* KHg<sub>2</sub>PdBr<sub>8</sub> (P-1, No. 2): r2SCAN+rVV10 hole mass (at 5° from [011]) 2.6 m_e, hole mass (at 9° from [110]) 8.0 m_e, hole mass (at 18° from [1−11]) 20 m_e
* Ba<sub>3</sub>Zn<sub>2</sub>Sb<sub>4</sub> (C2/m, No. 12): r2SCAN+rVV10, harmonic root-mean-square displacement of Zn along one axis at 298 K by r2SCAN 0.121 Å
* ScCu<sub>4</sub>Sn (F-43m, No. 216), (111) slab, terminated by Sn over Cu: DFT (r2SCAN) work function 4.3 eV
* Ba<sub>2</sub>LaZrO<sub>6</sub> (C2/m, No. 12): r2SCAN+SOC density of states within about 0.2 eV of the Fermi level 0.967 states/eV per atom
* NaInSi2O6 (C2/c), electrons: r2SCAN with spin–orbit coupling Seebeck coefficient at 900 K (doping 1e+18 per cm³) -531 μV/K, Seebeck coefficient at 900 K (doping 1e+19 per cm³) -335 μV/K, Seebeck coefficient at 900 K (doping 1e+20 per cm³) -153 μV/K
* Ca<sub>2</sub>MgAg<sub>3</sub> (P-3m1, No. 164): DFT (r2SCAN) unscreened plasma energy of free electrons 4.83 eV, lowest plasmon 7.54 eV, plasmonic quality −ε1/ε2 at 633 nm 2.8, sunlight absorbed by an opaque piece 18 %, daylight through a 10 nm film 52 %, width of hyperbolic range 0.00 eV
* Cr<sub>2</sub>Ir (Fd-3m, No. 227), V<sub>Ir</sub><sup>0</sup> center, simulation box of 24 atoms: vdW-DF-cx+U density of states within about 0.4 eV of the Fermi level 0.741 states/eV per atom
* HfFe4As2 (P42/mnm): DFT (r2SCAN) volume 14 Å³/atom
* KRhCdH<sub>6</sub> (P312, No. 149): DFT (r2SCAN) calculated band gap 2.6 eV
* CuPdSbS<sub>3</sub> (P2<sub>1</sub>2<sub>1</sub>2<sub>1</sub>, No. 19), V<sub>Pd</sub> center, in the growth environment that most promotes this defect: r2SCAN with HSE06 band edges formation energy with Fermi level at valence band top (charge +2) 1.42 eV, formation energy with Fermi level at valence band top (charge 0) 1.50 eV, formation energy with Fermi level at valence band top (charge -2) 2.39 eV
* IrPd<sub>2</sub>Al<sub>8</sub> (C2/m, No. 12): DFT (r2SCAN) states at the Fermi level 0.23 per eV per atom
* FeAl<sub>2</sub>F<sub>9</sub> (P-3m1, No. 164): r2SCAN+U formation energy -3.4 eV/atom
* AlB2N3 (Cm), at 10 GPa: rev-vdW-DF2 lowest optical phonon at the zone centre (negative if imaginary) 147.6 cm⁻¹, mean lattice thermal conductivity at 300 K 156.9 W/(m K), mean lattice thermal conductivity at 300 K with a single isotope of each element 163.9 W/(m K)
* Rb<sub>2</sub>Ag<sub>2</sub>NpSe<sub>4</sub> (C2/m, No. 12): r2SCAN+rVV10 distance to the next valence band of its spin 0.39 eV
* NdTa<sub>7</sub>O<sub>19</sub> (P-6c2, No. 188), at T = 300 K: DFT (r2SCAN) median speed (heat carriers) 2.9 km/s
* Re(0001)–Ta-terminated Ta<sub>2</sub>N(10−11) (ε-Fe2N structure) interface: r2SCAN+rVV10 work of separation 5.14 J/m², work of adhesion (at most twice the metal's surface energy) 5.14 J/m², contact angle 52.9 degrees, spacing 1.74 Å